First-principles data

Formula & Symmetry & Case & Functional & Remark & Surface energy γ [J/m2] \\
\hline
strontium ruthenium oxide SrRu3O9 & P21/m, #11 & (010) surface plane, outermost layer a half-occupied layer of SrO3, subsurface 3 O & r2SCAN meta-GGA & - & 0.87 \\
Fe-Co compound Fe5Co3 & Im-3m, #229 & (110) surface plane & r2SCAN meta-GGA & - & 2.71 \\
yttrium copper oxide Y3CuO6 & P-1, #2 & (1-10) surface plane & r2SCAN meta-GGA & - & 0.96 \\
Ti2Se3S3 & Pm & (10-3) surface & r2SCAN meta-GGA & - & 0.08 \\
Zr3GaO & Cmcm & (132) surface & r2SCAN meta-GGA & - & 1.85 \\
V-Mo compound VMo2 & I4/mmm, #139 & (001) surface plane, 4.6 Å thick film & DFT-LDA & doubtful: it includes the strain energy of another functional's geometry & 4.01 \\
Mg-Au-Ag compound Mg2Au3Ag3 & Immm, #71 & (100) surface plane, 9.6 Å thick film & optB88-vdW & doubtful: it includes the strain energy of another functional's geometry & 0.91 \\
NdPaC2 & P2/m & (11-3) surface & r2SCAN meta-GGA & - & 1.02 \\
Zr-Pt-Zn-Al compound Zr3Pt3ZnAl2 & Amm2, #38 & (010) surface plane, 18.3 Å thick film & HSEsol+SOC & doubtful: it includes the strain energy of another functional's geometry & 2.37 \\
Fe-Sn compound Fe3Sn2 & R-3m, #166 & (02-21) surface plane & DFT (PBEsol) & - & 1.51 \\
lithium bismuth niobium oxide Li12BiNb3O16 & R3m, #160 & (10-11) surface plane & r2SCAN meta-GGA & - & 0.95 \\
strontium hafnium oxide SrHf2O5 & Amm2, #38 & (001) surface plane & r2SCAN meta-GGA & - & 1.16 \\
lanthanum ruthenium antimonide LaRu2Sb2 & I4/mmm, #139 & (101) surface plane, 8.2 Å thick film & N12 & doubtful: it includes the strain energy of another functional's geometry & 1.38 \\
wurtzite AlSb & P63mc & (21-30) surface & r2SCAN meta-GGA & - & 0.59 \\
RbAu3Ga2 & Pnma & (110) surface & r2SCAN meta-GGA & - & 0.60 \\
LaYAgAl & F-43m & (110) surface, 7.8 Å film & r2SCAN meta-GGA & doubtful: the cell's symmetry or starting geometry may have kept it from a lower structure & 0.96 \\
strontium calcium indium nitride Sr2Ca2In2N & I41/amd, #141 & (110) surface plane, 3.6 Å thick film & DFT (PBEsol) & - & 0.64 \\
vanadium aluminum germanide V2Al5Ge5 & Cmcm, #63 & (010) surface plane, outermost layer Al, subsurface Ge and 2 Al & r2SCAN meta-GGA & - & 1.14 \\
L21 Pd2ZrAl & - & (110) surface plane & r2SCAN meta-GGA & - & 1.50 \\
indium tin bromide InSnBr3 & R-3, #148 & (10-11) surface plane, 12.8 Å thick film & DFT (PBEsol) & - & 0.13 \\
Ba2Cd(HPO4)2(H2PO4)2 & P21/c, #14 & (100) surface plane, outermost layer HO (out of HO2), subsurface H, a half-occupied layer of O, a half-occupied layer of O, P, O (out of HO2) and H & r2SCAN meta-GGA & - & 0.51 \\
KAsO3 & P212121, #19 & (010) surface plane, outermost layer O, subsurface O & r2SCAN meta-GGA & - & 0.42 \\
AlSiO3 & P-31m, #162 & (10-10) surface plane, 8.2 Å thick film & HSE06 hybrid DFT & - & 1.44 \\
barium indium phosphide Ba3InP3 & Pnma, #62 & (001) surface plane, outermost layer a half-occupied layer of Ba, subsurface Ba, P, P, P, Ba, In, In, Ba, P, P, P, Ba, 2 Ba and Ba & r2SCAN+rVV10 & - & 0.54 \\
sodium magnesium chloride Na2MgCl4 & Imma, #74 & (121) surface plane & r2SCAN+rVV10 & - & 0.33 \\
Tm-Mg-Ir compound Tm3MgIr4 & R-3m, #166 & (0001) surface plane & r2SCAN meta-GGA & - & 2.01 \\
Ca4Ta2O9 & P21/c & (101) surface & r2SCAN meta-GGA & - & 1.11 \\
zinc platinum oxide ZnPt3O4 & Cmmm, #65 & (110) surface plane & r2SCAN meta-GGA & - & 1.51 \\
iridium arsenide Ir4As3 & Pnma, #62 & (011) surface plane & r2SCAN meta-GGA & - & 1.04 \\
calcium cobalt silicide CaCoSi2 & Cmcm, #63 & (100) surface plane, nonmagnetic calculation & r2SCAN meta-GGA & - & 1.32 \\
Ir3Si2 & P-6m2 & (0001) surface & r2SCAN meta-GGA & perhaps lowered by a distortion & 0.99 \\
zirconium niobium carbide Zr3NbC4 & R-3m, #166 & (0001) surface plane, outermost layer a half-occupied layer of Nb, subsurface C & r2SCAN meta-GGA & - & 3.84 \\